DFT results

r2SCAN meta-GGA gives V₂CrPd₉ (P4/mmm) a vanadium 3d density of states at the Fermi energy per eV per vanadium atom of 1.65, a chromium 3d density of states at the Fermi energy per eV per chromium atom of 0.90 and a palladium 4d density of states at the Fermi energy per eV per palladium atom of 0.57. r2SCAN meta-GGA gives Y₂TiRh₄As₃ (P4̄m2) an yttrium 4d density of states at the Fermi energy per eV per yttrium atom of 0.67, a titanium 3d density of states at the Fermi energy per eV per titanium atom of 1.26, a rhodium 4d density of states at the Fermi energy per eV per rhodium atom of 0.42, an arsenic 4s density of states at the Fermi energy per eV per arsenic atom of 0.017 and an arsenic 4p density of states at the Fermi energy per eV per arsenic atom of 0.29. r2SCAN meta-GGA gives MnPt₉Ga₂ (P4/mmm) a manganese 3d density of states at the Fermi energy per eV per manganese atom of 0.33, a platinum 5d density of states at the Fermi energy per eV per platinum atom of 0.86, a gallium 4s density of states at the Fermi energy per eV per gallium atom of 0.13 and a gallium 4p density of states at the Fermi energy per eV per gallium atom of 0.11. r2SCAN meta-GGA predicts that Ti₃Cu₂O (P4₁32) has a titanium 3d density of states at the Fermi energy per eV per titanium atom of 1.03, a copper 3d density of states at the Fermi energy per eV per copper atom of 0.15 and an oxygen 2p density of states at the Fermi energy per eV per oxygen atom of 0.045. r2SCAN meta-GGA gives NiFeTe₃ (P6̄c2) a nickel 3d density of states at the Fermi energy per eV per nickel atom of 0.53, an iron 3d density of states at the Fermi energy per eV per iron atom of 0.97, a tellurium 5s density of states at the Fermi energy per eV per tellurium atom of 0.021 and a tellurium 5p density of states at the Fermi energy per eV per tellurium atom of 0.49. r2SCAN meta-GGA predicts that ordered SrAu₃In₀.₅Ga₀.₅ (C2/m) has a strontium 4d density of states at the Fermi energy per eV per strontium atom of 0.40, a gold 5d density of states at the Fermi energy per eV per gold atom of 0.093, an indium 5s density of states at the Fermi energy per eV per indium atom of 0.059, an indium 5p density of states at the Fermi energy per eV per indium atom of 0.76, a gallium 4s density of states at the Fermi energy per eV per gallium atom of 0.063 and a gallium 4p density of states at the Fermi energy per eV per gallium atom of 0.67. r2SCAN meta-GGA gives Ti₂FeNi (Fm3̄m) a titanium 3d density of states at the Fermi energy per eV per titanium atom of 1.11, an iron 3d density of states at the Fermi energy per eV per iron atom of 0.52 and a nickel 3d density of states at the Fermi energy per eV per nickel atom of 1.19. r2SCAN meta-GGA gives Mg₂Cu (I4/mcm) a copper 3d density of states at the Fermi energy per eV per copper atom of 0.052.